{"formula": "potassium tritelluride (K2Te3)", "sg": "#62", "xc": "r2SCAN+rVV10", "shear modulus of elasticity [GPa]": 10, "Young modulus [GPa]": 25}
{"formula": "SrMg3Ir", "sg": "#129", "xc": "r2SCAN", "total DOS at the Fermi energy calculated with SOC [per eV per atom]": 0.39}
{"formula": "Sn2Te3", "sg": "#62", "case": "temperature: 300", "xc": "Boltzmann equation in the hybrid HSE06+D3", "remark": "relaxed again to an a axis 10% shorter than its try's", "average phonon linewidth-to-frequency ratio at 300 K from the Boltzmann transport equation with HSE06 [%]": 3.16, "coherence fraction κC/κL at 300 K (HSE06, BTE) [%]": 17.56}
{"formula": "Ba8Y4CuW3O24", "sg": "#139", "xc": "r2SCAN", "me* in the ab plane [m_e]": 0.51}
{"formula": "WMoS4", "sg": "P-3m1", "case": "at 300 K", "xc": "r2SCAN+rVV10", "median phonon group velocity (heat-carrying modes, minimum-κ direction) [km/s]": 1.5, "median heat-carrier lifetime in the least thermally conductive direction [ps]": 140}
{"formula": "TaW3Te8", "sg": "#187", "xc": "rev-vdW-DF2", "remark": "doubtful", "average DOS within approximately ±0.4 eV of the Fermi level [states/eV per atom]": 0.321}
{"formula": "YMn5Si3", "sg": "#63", "xc": "r2SCAN", "max. atomic-sphere spin moment ms [μ_B]": 3.28, "average spin splitting within 1 eV below the valence band maximum [eV]": 0.023, "mean spin splitting ⟨ΔEs⟩ of the empty bands (lowest 1 eV) [eV]": 0.027, "maximum current spin polarization [%]": 11}
{"formula": "Mg2ZnO3", "sg": "#139", "case": "+1% equibiaxial strain in (100), other strain components zero", "xc": "PBEsol", "remark": "without LO-TO splitting", "ω_max(Γ) [cm-1]": 544}
{"formula": "Ba0.5Pb0.5TiO3/Sr0.5Pb0.5Sn0.25Ti0.75O3 heterojunction grown on Sr0.5Pb0.5Sn0.25Ti0.75O3(001)", "xc": "a dielectric-dependent hybrid + spin-orbit coupling", "remark": "this method failed a lab check: barrier for electrons", "conduction band discontinuity ΔEc (positive if higher in Sr0.5Pb0.5Sn0.25Ti0.75O3) [eV]": 0.138}
{"formula": "NiPt3", "sg": "Imm2", "xc": "r2SCAN", "site-projected magnetic moment of Ni [μ_B]": 1.14}
{"formula": "UH4C8O6", "sg": "P-1", "xc": "r2SCAN+rVV10 shifted to the HSE06 gap", "n(0)": 1.85, "ion-clamped dielectric constant": 3.43, "refractive index at a wavelength of 589 nm": 1.91, "birefringence in the long-wavelength limit": 0.348, "birefringence Δn at 589 nm": 0.411, "Abbe number Vd": 18}
{"formula": "Y2ZrRu3", "sg": "Cmmm", "xc": "r2SCAN", "interband ε2 at 0.5 eV": 29, "interband ε2 at 0.75 eV": 14, "interband ε2 at 1 eV": 7.2, "interband ε2 at 1.25 eV": 11, "interband ε2 at 1.5 eV": 16, "interband ε2 at 2 eV": 15}
{"formula": "Sc2Co2Si (1 0 0)", "sg": "#71", "case": "3.8-Å-thick slab", "xc": "HSE06", "average DOS within approximately ±0.2 eV of the Fermi level [states/eV per atom]": 0.583}
{"formula": "Al2SeS2", "sg": "#109", "xc": "r2SCAN and r2SCAN+rVV10", "ε(0)": 6.7}
{"formula": "Na9FeMo6O24", "sg": "#148", "xc": "r2SCAN+U", "Vzz at the Fe nucleus [×10²¹ V/m²]": 1.35, "iron electric field gradient (EFG) asymmetry parameter": 0.00}
{"formula": "barium zirconate (BaZrO3)", "sg": "#167", "case": "Zr self-interstitial", "xc": "r2SCAN with HSE06 band edges", "(0/-1) defect level above the top of the valence band [eV]": 4.25, "(-1/-2) defect level above the top of the valence band [eV]": 4.61}